Crystal; Symmetry; Case; Functional; Result
silicon(110)/gadolinium monosilicide interface, with segregated P; -; -; r2SCAN; interfacial energy 0.62 J m-2
Pd₃NiSe₆; R3; neutral Se vacancy (site 1 of 2), 30-atom cell, from the pure elements; r2SCAN; energy of formation 1.15 eV